{"formula": "AlB2As2Sb", "sg": "Imm2, #44", "xc": "r²SCAN", "cell volume V [Å³]": 216.3, "number of formula units Z": 2}
{"formula": "In4AlGaP3As3", "sg": "Cm, #8", "xc": "r²SCAN", "cell volume V (Z = 2) [Å³]": 603.5, "volume per atom [Å³]": 25.15}
{"formula": "TiPtSi", "sg": "Pnma, #62", "xc": "GGA-PBEsol", "cell volume V (12 atoms) [Å³]": 174.5, "volume per atom [Å³]": 14.54}
{"formula": "V2CrRh5", "sg": "Cm, #8", "xc": "r2SCAN+rVV10", "remark": "doubtful", "cell volume V (Z = 4) [Å³]": 427.6}
{"formula": "C6H8Br4Hg2N2", "sg": "P-1, #2", "xc": "rVV10", "cell volume V (Z = 1) [Å³]": 336.2}
{"formula": "Nb4InSnC2", "sg": "P-6m2, #187", "xc": "r2SCAN+SOC", "cell volume V [Å³]": 126.8, "number of formula units Z": 1, "volume per atom [Å³]": 15.85}
{"formula": "Li6Si", "sg": "R-3m, #166", "xc": "HSEsol", "cell volume V (hexagonal axes, Z = 3) [Å³]": 343.7, "volume per atom [Å³]": 16.37}
{"formula": "ordered Cd0.5Zn0.5O", "sg": "R3m, #160", "xc": "MACE-MPA-0 (machine-learned potential)", "cell volume V (hexagonal axes) [Å³]": 174.8, "number of atoms in the cell": 12, "volume per atom [Å³]": 14.57}
{"formula": "PbHg2Zn2Se5", "sg": "I-4m2, #119", "xc": "HSE", "cell volume V (20 atoms) [Å³]": 570.3, "volume per atom [Å³]": 28.52}
{"formula": "YSiNO2", "sg": "Imma", "xc": "SevenNet-l3i5 (machine-learned potential)", "cell volume V (Z = 4) [Å³]": 194.3}
{"formula": "chalcopyrite copper aluminum sulfide", "xc": "r²SCAN", "cell volume V [Å³]": 293.1, "number of atoms in the cell": 16}
{"formula": "Gd3ZnAlS7", "sg": "P63, #173", "xc": "r²SCAN", "cell volume V (Z = 2) [Å³]": 514.8}
{"formula": "CoRuAs", "sg": "F-43m", "xc": "GGA-PBEsol", "cell volume V [Å³]": 168.0, "number of formula units Z": 4}
{"formula": "ordered Hg0.5Mg0.5Se0.5Te0.5", "sg": "R3m, #160", "xc": "GGA-PBEsol", "cell volume V (hexagonal axes, 12 atoms) [Å³]": 369.4, "volume per atom [Å³]": 30.79}
{"formula": "Pb2(SO4)(S2O3)", "sg": "Cm, #8", "xc": "GGA-PBE", "cell volume V (Z = 2) [Å³]": 438.5}
{"formula": "NiCuAl5", "sg": "R3m, #160", "xc": "GGA-PBEsol", "cell volume V (hexagonal axes, Z = 3) [Å³]": 298.3}
{"formula": "Y3CoNi2", "sg": "Pnma, #62", "xc": "r²SCAN", "cell volume V (24 atoms) [Å³]": 495.1, "volume per atom [Å³]": 20.63}
{"formula": "RbInS2", "sg": "C2/c", "xc": "rev-vdW-DF2", "cell volume V [Å³]": 1903, "number of formula units Z": 16}
{"formula": "Sc2Se2Te", "sg": "R-3m", "xc": "rVV10", "cell volume V (hexagonal axes, Z = 3) [Å³]": 403.7}
{"formula": "Au6MgAl", "sg": "Fm-3m, #225", "xc": "HISS+SOC", "cell volume V [Å³]": 539.2, "number of atoms in the cell": 32}
{"formula": "Ta2NbAsSb2", "sg": "Amm2, #38", "xc": "GGA-PBEsol", "cell volume V (12 atoms) [Å³]": 233.0}
{"formula": "VIrGa", "sg": "P-62m, #189", "xc": "GGA-PBEsol", "cell volume V [Å³]": 124.0, "number of atoms in the cell": 9}
{"formula": "TaNbW8Mo2", "sg": "P-1, #2", "xc": "HSE", "cell volume V [Å³]": 192.3, "number of formula units Z": 1, "volume per atom [Å³]": 16.02}
{"formula": "Cu3GaO6", "sg": "R3, #146", "xc": "r2SCAN+rVV10", "cell volume V (hexagonal axes) [Å³]": 282.0, "number of formula units Z": 3}
{"formula": "Sc2PtAl3", "sg": "R-3m, #166", "xc": "r²SCAN", "cell volume V (hexagonal axes) [Å³]": 310.7, "number of atoms in the cell": 18}
{"formula": "Nb3PtN", "sg": "Pmmm, #47", "xc": "GGA-PBEsol", "cell volume V [Å³]": 72.48, "number of atoms in the cell": 5, "volume per atom [Å³]": 14.50}
{"formula": "YScC", "sg": "F-43m, #216", "xc": "r²SCAN", "cell volume V [Å³]": 985.9, "number of atoms in the cell": 48}
{"formula": "Cu2ZnGeTe4", "sg": "I-42m, #121", "xc": "r2SCAN+rVV10", "cell volume V [Å³]": 428.0, "number of atoms in the cell": 16}
{"formula": "ZrSiC2", "sg": "P63mc, #186", "xc": "PET-OMat-S+D3(BJ) (machine-learned potential)", "cell volume V [Å³]": 105.9, "number of formula units Z": 2}
{"formula": "AgIn", "sg": "P4/mmm, #123", "xc": "GGA-PBE", "cell volume V [Å³]": 42.55, "number of formula units Z": 1, "volume per atom [Å³]": 21.27}
{"formula": "Ba2Pd3Ga2", "sg": "C2/m, #12", "xc": "r²SCAN", "cell volume V [Å³]": 335.6, "number of atoms in the cell": 14}
{"formula": "TiGe", "sg": "Cmmm", "xc": "PET-OMat-S (machine-learned potential)", "cell volume V [Å³]": 64.72, "number of atoms in the cell": 4}